DFT results

Task: estimate the r²SCAN result for TlSnBr3 (space group R3c, No. 161) (remark: doubtful: it relaxed to a cell whose proportions differ from the given one's by over 8%).
Answer: unit cell volume (hexagonal axes) 1147 Å³, number of formula units Z 6 and volume per atom 38.24 Å³

Task: estimate the r2SCAN+rVV10 result for C18H6F10 (space group P-1, No. 2).
Answer: unit cell volume 359.7 Å³, number of atoms in the cell 34 and volume per atom 10.58 Å³

Q: What does r2SCAN+U give for Ag2MnF6 (space group P-31m)?
A: The unit cell volume is 123.0 Å³ and the number of atoms in the cell is 9.

Task: estimate the LDA result for PdAlSb (space group F-43m, No. 216).
Answer: unit cell volume 231.3 Å³ and number of formula units Z 4

Task: estimate the r²SCAN result for La3In7 (space group Cmmm, No. 65).
Answer: unit cell volume 554.6 Å³ and number of atoms in the cell 20

Q: What does HSE give for Ti6FeRuRh4 (space group I4/mmm, No. 139)?
A: The unit cell volume (24 atoms) is 344.1 Å³ and the volume per atom is 14.34 Å³.

Q: What does AM05 give for Rh2AgGa3 (space group P4/mmm, No. 123)?
A: The unit cell volume is 86.35 Å³, the number of formula units Z is 1 and the volume per atom is 14.39 Å³.

Task: estimate the PET-MAD-S 1.6 (machine-learned potential) result for wurtzite AlP (space group P63mc).
Answer: unit cell volume 82.38 Å³ and number of formula units Z 2

Task: estimate the r²SCAN result for CsAuO2 (space group Cmcm).
Answer: unit cell volume 395.2 Å³ and number of formula units Z 4

Task: estimate the r²SCAN result for Ag3AsS4 (space group Pmn2_1, No. 31).
Answer: unit cell volume (Z = 2) 361.4 Å³

Task: estimate the rev-vdW-DF2 result for α-PbO.
Answer: unit cell volume (Z = 2) 81.94 Å³

Q: What does r2SCAN+U give for Ba3Fe2Ga2Al2O12 (space group P2_1, No. 4)?
A: The unit cell volume (42 atoms) is 658.1 Å³.